With DFT-r2SCAN, we obtain for SrAgP (P63/mmc) a rms displacement along one axis at 0 K (Sr) of 0.044 Å, a rms displacement along one axis at 0 K (Ag) of 0.043 Å and a rms displacement along one axis at 0 K (P) of 0.054 Å.
Calculations on thulium(III) sulfide (Tm₂S₃) (R3̄c) with DFT-r2SCAN yield a rms displacement along one axis at 0 K (Tm) of 0.034 Å and a rms displacement along one axis at 0 K (S) of 0.052 Å.
Calculations on copper germanate (CuGeO₃) (C2/m) with r²SCAN+rVV10 yield a rms displacement along one axis at 0 K (Cu) of 0.041 Å, a rms displacement along one axis at 0 K (Ge) of 0.037 Å and a rms displacement along one axis at 0 K (O) of 0.055 Å.
Calculations on SrAg2Si2 (I4/mmm) with DFT-r2SCAN yield a rms displacement along one axis at 0 K (Sr) of 0.041 Å, a rms displacement along one axis at 0 K (Ag) of 0.043 Å and a rms displacement along one axis at 0 K (Si) of 0.052 Å.
Calculations on SrCa₃O₄ (Pm3̄m) with DFT-r2SCAN yield a rms displacement along one axis at 0 K (Sr) of 0.036 Å, a rms displacement along one axis at 0 K (Ca) of 0.047 Å and a rms displacement along one axis at 0 K (O) of 0.060 Å.
With r²SCAN+rVV10, we obtain for Tl₂BeBr₄ (P2₁/m) a rms displacement along one axis at 0 K (Tl) of 0.050 Å, a rms displacement along one axis at 0 K (Be) of 0.073 Å and a rms displacement along one axis at 0 K (Br) of 0.055 Å.
With DFT-r2SCAN, we obtain for holmium(III) oxide (Ho₂O₃) (C2/m) a rms displacement along one axis at 0 K (Ho) of 0.030 Å and a rms displacement along one axis at 0 K (O) of 0.055 Å.
Calculations on Ca₃NF₃ (Pm3̄m) with DFT-r2SCAN yield a rms displacement along one axis at 0 K (Ca) of 0.047 Å, a rms displacement along one axis at 0 K (N) of 0.056 Å and a rms displacement along one axis at 0 K (F) of 0.067 Å.
With DFT-r2SCAN, we obtain for CoAs2 (P21/c) a rms displacement along one axis at 0 K (Co) of 0.035 Å and a rms displacement along one axis at 0 K (As) of 0.036 Å.
Calculations on Zn₂SnSe₄ (I4̄2m) with r²SCAN+rVV10 yield a rms displacement along one axis at 0 K (Zn) of 0.049 Å, a rms displacement along one axis at 0 K (Sn) of 0.039 Å and a rms displacement along one axis at 0 K (Se) of 0.044 Å.
With DFT-r2SCAN, we obtain for Mg₃In (P6₃/mmc) a rms displacement along one axis at 0 K (Mg) of 0.066 Å and a rms displacement along one axis at 0 K (In) of 0.044 Å.
With DFT-r2SCAN, we obtain for La₂MnO₂Se₂ (Cmc2₁) a rms displacement along one axis at 0 K (La) of 0.034 Å, a rms displacement along one axis at 0 K (Mn) of 0.053 Å, a rms displacement along one axis at 0 K (O) of 0.057 Å and a rms displacement along one axis at 0 K (Se) of 0.045 Å.